Simulation summary

ordered W₀.₅Mo₀.₅Se₂ (P-6m2), tungsten vacancy; r²SCAN+rVV10 with HSE06 band edges; ZPL (e⁻ capture at q = 0): 0.84 eV; lattice relaxation energy for electron capture by the 0 charge state: 0.06 eV; peak emission energy E_em for electron capture at charge 0 (if radiative): 0.78 eV; FWHM at 300 K of the luminescence from electron capture by a centre of charge 0: 0.14 eV
TaCo₂Cu (I4/mmm); r²SCAN; minimum cobalt–copper bond distance d_min: 2.54 Å; minimum tantalum–cobalt bond distance d_min: 2.54 Å
InHf₂Te₄ (P2/m); r²SCAN+rVV10; imaginary part of the dielectric constant due to interband transitions at 0.5 eV: 6.0; imaginary part of the dielectric constant due to interband transitions at 0.75 eV: 2.8; imaginary part of the dielectric constant due to interband transitions at 1 eV: 3.3; imaginary part of the dielectric constant due to interband transitions at 1.25 eV: 8.6; imaginary part of the dielectric constant due to interband transitions at 1.5 eV: 11; imaginary part of the dielectric constant due to interband transitions at 2 eV: 9.3
ZrAgPdAl (F-43m); MS1; calculated band gap E_g: 0.0 eV